Calculated properties

Within r2SCAN meta-GGA, CsTlLa$_2$Th$_2$Ti$_2$O$_{12}$ in Pmma, orthorhombic is found to have a shear modulus G of 33 GPa and a Young's modulus (Y) of 85 GPa. TiSnO$_4$ in Cmmm, orthorhombic was studied in r2SCAN meta-GGA, where its shear modulus G equals 109 GPa and its Young's modulus (Y) equals 280 GPa. Within r2SCAN meta-GGA, FeIr in Pm$\bar{3}$m, cubic is found to have a shear modulus G of 96 GPa and a Young's modulus (Y) of 255 GPa. Within r2SCAN meta-GGA, LaSi$_3$N$_5$ in P2$_1$2$_1$2$_1$, orthorhombic is found to have a shear modulus G of 102 GPa, a Young's modulus (Y) of 257 GPa, a Poisson's ratio σ of 0.26, a volumetric mass density of 4.56 g cm⁻³, an inverse volume compressibility of 174 GPa and an elastic anisotropy index Aᵁ of 0.26. In experiments on LaSi3N5 (P212121), the Young's modulus is 246 GPa (ceramic) and the Poisson's ratio is 0.238 (ceramic). Within DFT (PBEsol), TiSnSb in Fddd is found to have a shear modulus G of 57 GPa and a Young's modulus (Y) of 143 GPa. Na$_2$CuFeO$_4$ in P2/m, monoclinic was studied in r2SCAN+U, where its shear modulus G equals 80 GPa and its Young's modulus (Y) equals 199 GPa. La4MgGa in Pm was studied in r2SCAN meta-GGA, where its shear modulus G equals 16.5 GPa, its Young's modulus (Y) equals 42.9 GPa, its Poisson's ratio σ equals 0.30, its volumetric mass density equals 5.93 g cm⁻³, its inverse volume compressibility equals 34.6 GPa and its elastic anisotropy index Aᵁ equals 0.67. Cd$_3$Ga$_2$Ge$_3$O$_{12}$ garnet was studied in r2SCAN meta-GGA, where its shear modulus G equals 71 GPa and its Young's modulus (Y) equals 184 GPa. BaSc$_2$O$_4$ in Pnma, orthorhombic was studied in r2SCAN meta-GGA, where its shear modulus G equals 77.4 GPa, its Young's modulus (Y) equals 197 GPa, its Poisson's ratio σ equals 0.28, its volumetric mass density equals 5.17 g cm⁻³, its inverse volume compressibility equals 146 GPa and its elastic anisotropy index Aᵁ equals 0.16. Within r2SCAN meta-GGA, HfTiRu$_2$ in P4/mmm, tetragonal is found to have a shear modulus G of 109 GPa, a Young's modulus (Y) of 280 GPa, a Poisson's ratio σ of 0.28, a volumetric mass density of 11.4 g cm⁻³, an inverse volume compressibility of 217 GPa and an elastic anisotropy index Aᵁ of 0.41. KTlZrS$_3$ in P2$_1$/m, monoclinic was studied in r2SCAN+rVV10, where its shear modulus G equals 24 GPa and its Young's modulus (Y) equals 60 GPa. Within r2SCAN meta-GGA, NbCrSi in P$\bar{6}$2m, hexagonal is found to have a shear modulus G of 113 GPa, a Young's modulus (Y) of 279 GPa, a Poisson's ratio σ of 0.23, a volumetric mass density of 6.53 g cm⁻³, an inverse volume compressibility of 174 GPa and an elastic anisotropy index Aᵁ of 0.13. In the lab, it shows a density of 6.6 g/cm³ (Fe2P type, direct density measurement).